| Compound | Symmetry | Method | Remark | Result |
|---|---|---|---|---|
| InGaSe | P-3m1 | r2SCAN+rVV10 | - | cell volume 1967 Å³; number of atoms in the cell 78 |
| Mn2FeIn | F-43m | mBEEF | not the ground state | cell volume 253.0 Å³; number of atoms in the cell 16 |
| InCu3O2 | Cmme | DFT (r2SCAN) | - | cell volume 362.5 Å³; number of atoms in the cell 24 |
| B2 uranium monobismuthide | - | hybrid DFT (HSE06) | - | cell volume (2 atoms) 57.44 Å³ |
| La2Ir | P-3m1 | PET-OMAD-S (machine-learned potential) | doubtful: it relaxed to a cell whose proportions differ from the given one's by over 8% | cell volume (3 atoms) 94.50 Å³ |
| MgGa3 | Pm-3m | SCAN | - | cell volume (Z = 1) 70.48 Å³; volume per atom 17.62 Å³ |
| hexagonal vanadium diboride | - | DFT (r2SCAN) | - | cell volume 23.25 Å³; number of formula units Z 1; volume per atom 7.750 Å³ |
| Li3TaSeS3 | R3m | r2SCAN+rVV10 | - | cell volume (hexagonal axes, 24 atoms) 661.9 Å³ |